Ti5Co6In (Cmmm) | DFT (r2SCAN) | density: 7.21 g/cm³ | energy above competing phases: 3 meV/atom | cohesive energy: 4.89 eV/atom | states at Fermi level: 0.36 per eV per atom
Li4Pa3PuSe8 (R-3m, no. 166) | DFT (r2SCAN) | energy above hull: 29 meV/atom | cohesive energy: 4.63 eV/atom | density: 7.03 g/cm³ | formation energy with spin-orbit coupling: -1.556 eV/atom
AgCuZnGeTe4 (I-4, no. 82), substitutional lead impurity at the silver site, on 1 of 4 sublattice sites | DFT (r2SCAN) | substitution energy: 0.8 eV
GdV (C2/c) | DFT (r2SCAN) | density: 7.22 g/cm³ | energy above competing phases: 48 meV/atom | cohesive energy: 4.30 eV/atom | states at Fermi level: 0.96 per eV per atom